Simulation summary

1. Ru4Ti3Al (Im-3m, cubic): MACE-MPA-0 (machine-learned potential) RuAl–RuTi mixing energy (Pm-3m endmembers as reference) -38.96 meV/atom